DFT results

We ran r²SCAN with HSE06 band edges on interstitial Ga in SrGa2O4 in P21 (remark: further charges may be stable) and found that its PL FWHM (300 K, hole capture, initial charge +1) is 0.66 eV.

When Ru on Mg's site in LiMg2RuH7 in P63/mmc is calculated with r²SCAN with HSE06 band edges (remark: further charges may be stable), the emission FWHM at 300 K for electron capture in charge state +1 is 0.62 eV.